DFT results

## spinel CdCr2O4 (Fd-3m)
B3LYP results
conventional cell volume (56 atoms): 653.5 Å³

## Mn2Co3Ni5 (P4/mmm)
PBEsol results
conventional cell volume (Z = 1): 104.8 Å³

## Fe3NiAsP (Pmn21)
PBEsol results
conventional cell volume (12 atoms): 135.1 Å³
volume per atom: 11.26 Å³

## GdRhSnH2 (P63/mmc)
r2SCAN results
conventional cell volume (Z = 2): 145.6 Å³